DFT results

Formula	Symmetry	Theory	Result
rhombohedral SnAg	R$\bar{3}$m	PET-OMAD-S (machine-learned potential)	unit cell volume (hexagonal axes) 126.8 Å³; number of formula units Z 3
A15 V$_{3}$Ge	-	r2SCAN	cell volume V 106.2 Å³; number of formula units Z 2; volume per atom 13.27 Å³
cubic MoLiCsO$_{4}$	-	RPBE	conventional cell volume 655.3 Å³; number of atoms in the cell 28
tetragonal LaBC	I4mm	PET-OMAD-S (machine-learned potential)	cell volume V 105.9 Å³; number of formula units Z 2; volume per atom 17.65 Å³